We ran PET-MAD-S 1.6 (machine-learned potential) on Zr3C2 in No. 164 and found that its bulk modulus is 119 GPa.
We ran LDA on gallium sesquisulfide (Ga2S3) in No. 12 and found that its lowest optical phonon at the zone centre (negative if imaginary) is 35.45 cm⁻¹.
When NiCuAsS2 in No. 36 is calculated with r2SCAN, the quadrupole coupling size (Ni) is 3.84 MHz, the highest NQR line (Ni) is 2.06 MHz, the field gradient Vzz (As) is 16.1 ×10²¹ V/m², the field gradient's asymmetry (As) is 0.01, the quadrupole coupling size (As) is 121 MHz and the highest NQR line (As) is 60.7 MHz.
When Hg3Ca in No. 194 is calculated with r2SCAN, the formation energy is -0.43 eV/atom. Experimentally, it has a formation enthalpy of -180 kJ/mol (298 K, Knudsen effusion mass spectrometry).
When ZnIn4Ga in I422 is calculated with r2SCAN (remark: metallic, and in good metals electrons carry most of the heat), the bulk over shear modulus is 7.39, the longitudinal sound speed is 2.80 km/s, the transverse sound speed is 0.95 km/s, the mean sound speed is 1.08 km/s, the Debye temperature is 113 K and the minimum lattice thermal conductivity is 0.32 W/(m K).
When non-crystalline aluminum hafnium oxynitride (Hf/(Al+Hf) = 0.46, N/(N+O) = 0.05) is calculated with r²SCAN+rVV10 (remark: a learned potential made the glass; this method failed its lab check; its conductivities tend to be low), the Allen-Feldman thermal conductivity (100 K) is 0.371 W/(m K), the Allen-Feldman thermal conductivity (150 K) is 0.552 W/(m K), the Allen-Feldman thermal conductivity (200 K) is 0.699 W/(m K), the Allen-Feldman thermal conductivity (250 K) is 0.810 W/(m K), the Allen-Feldman thermal conductivity (400 K) is 1.00 W/(m K) and the Allen-Feldman thermal conductivity (500 K) is 1.06 W/(m K).
We ran r2SCAN on Zn3CuPd4La2 in No. 115 and found that its field gradient Vzz (La) is 1.34 ×10²¹ V/m², its field gradient's asymmetry (La) is 0.13, its quadrupole coupling size (La) is 6.67 MHz, its highest NQR line (La) is 1.43 MHz, its field gradient Vzz (Cu) is 0.38 ×10²¹ V/m² and its field gradient's asymmetry (Cu) is 0.00.
We ran HISS on Sn2AuNiPd4 in No. 47 (cell parameters taken from Pd4NiCuSn2) and found that its density of states within about 0.2 eV of the Fermi level is 0.256 states/eV per atom.
We ran r2SCAN on RhPtAl in I4mm and found that its states at Fermi level with spin-orbit coupling is 0.45 per eV per atom and its cohesive energy with spin-orbit coupling is 5.43 eV/atom.
When GaY3O in No. 221 is calculated with r2SCAN (remark: metallic, and in good metals electrons carry most of the heat), the electronic thermal conductivity by Wiedemann Franz at 300 K (PBEsol) is 30 W/(m K), the bulk over shear modulus is 1.72, the longitudinal sound speed is 5.33 km/s, the transverse sound speed is 3.05 km/s, the mean sound speed is 3.39 km/s, the Debye temperature is 368 K and the minimum lattice thermal conductivity is 0.85 W/(m K).
When Pt4Ca3Ge4 in No. 71 is calculated with r2SCAN, the unscreened plasma energy of free electrons is 3.46 eV, the least unscreened plasma energy over polarisations is 3.06 eV, the lowest plasmon is 14.71 eV, the sunlight absorbed by an opaque piece is 50 %, the daylight through a 10 nm film is 30 % and the width of hyperbolic range is 0.00 eV.
We ran r²SCAN+U on Li3CoB2O6 in No. 2 and found that its formation energy is -2.25 eV/atom.